crystal & symmetry & case & theory & result \\
\hline
tetragonal LaMgAg & I4/mmm, tetragonal & - & DFT-PBEsol & bulk modulus 48 GPa \\
orthorhombic FrNa2Bi & Pmmn, orthorhombic & - & r2SCAN+rVV10 & energy above hull 0.0 meV/atom; density 4.86 g/cm³; formation energy with spin-orbit coupling -0.485 eV/atom \\
tetragonal CsIr2Si2 & I4/mmm, tetragonal & - & r2SCAN+rVV10 & density 8.05 g/cm³; energy above competing phases 107 meV/atom; cohesive energy 5.59 eV/atom; states at Fermi level 0.49 per eV per atom \\
Ca2Pd6Sn & C2/m & - & DFT-r2SCAN & absorption of a small sphere in water (400 to 700 nm) 22 μm²/μm³; absorption of a small sphere in water (700 to 1350 nm) 5.1 μm²/μm³ \\
monoclinic Ca3PdCu(010) & P21/m, monoclinic & 4.2 Å thin film & DFT-r2SCAN & work function 2.7 eV \\
anti-rutile-type Ti2N (111) with a La (001) overlayer & - & - & r2SCAN+rVV10 & work of separation 1.96 J/m²; work of adhesion (at most twice the metal's surface energy) 1.68 J/m²; contact angle 0 degrees; spacing 2.46 Å \\
tetragonal Al3AsSb2 & I-4m2, tetragonal & -3.6% (001) biaxial strain & PET-OMAD-S+D3(BJ) (machine-learned potential) & energy relative to the unstrained cell 18.15 meV/atom; mean in-plane stress, positive in tension -3.177 GPa \\
C16H40Br6Mg4O5 & I-4 & - & r2SCAN+rVV10 & elastic constant (C11) 15.6 GPa; elastic constant (C12) 6.3 GPa; elastic constant (C13) 7.5 GPa; elastic constant (C33) 16.0 GPa; elastic constant (C44) 5.9 GPa; elastic constant (C66) 7.0 GPa \\